Calculations on Sc3Pt2In3 [Cmcm] with r2SCAN meta-GGA yield a cell volume (32 atoms) of 668.8 Å³.

Calculations on GeSi3 [Imm2] with rev-vdW-DF2 yield a cell volume of 338.0 Å³ and a number of formula units Z of 4.

With SevenNet-l3i5 (machine-learned potential), we obtain for TiAg2Au [Fmmm] a cell volume of 283.2 Å³ and a number of formula units Z of 4.

Calculations on Mg3Au4Al [P4/mmm] with DFT (PBEsol) yield a cell volume of 135.4 Å³ and a number of formula units Z of 1.

With DFT (PBE), we obtain for LaYAl2O6 [R32] a cell volume (hexagonal axes, 30 atoms) of 325.5 Å³.

With HSE06 hybrid DFT, we obtain for ordered LaTa0.5Nb1.5Au2 [C222] a cell volume of 436.1 Å³, a number of atoms in the cell of 20 and a volume per atom of 21.80 Å³.

With rev-vdW-DF2, we obtain for CaSnCl4 [C2/m] a cell volume of 343.1 Å³, a number of atoms in the cell of 12 and a volume per atom of 28.59 Å³.

Calculations on Ga3Rh(NO2)4(NO3)16 [P1] with r2SCAN+rVV10 yield a cell volume (80 atoms) of 976.8 Å³.

Calculations on Ti3NbAl4 [Pm] with r2SCAN+rVV10 yield a cell volume (Z = 1) of 129.0 Å³ and a volume per atom of 16.13 Å³.

Calculations on NaZnCoH6 [P312] with HSEsol yield a cell volume of 80.78 Å³, a number of atoms in the cell of 9 and a volume per atom of 8.976 Å³.

With DFT (PBE), we obtain for GeHf3O8 [Cmmm] a cell volume (24 atoms) of 287.0 Å³.

Calculations on Ca8NiP [R3m] with r2SCAN meta-GGA yield a cell volume (hexagonal axes, 60 atoms) of 2165 Å³.

Calculations on NaBiZr2O6 [P4mm] with DFT (PBE) yield a cell volume of 147.6 Å³ and a number of atoms in the cell of 10.

Calculations on BiTa3O9 [P2_1/m] with r2SCANh yield a cell volume of 333.3 Å³ and a number of atoms in the cell of 26.

With HSE06 hybrid DFT, we obtain for Ca2ZrPt7P3 [I-4m2] a cell volume of 446.0 Å³ and a number of atoms in the cell of 26.

With r2SCAN meta-GGA, we obtain for Sc3AsTe3 [I4_132] a cell volume of 1507 Å³ and a number of formula units Z of 8.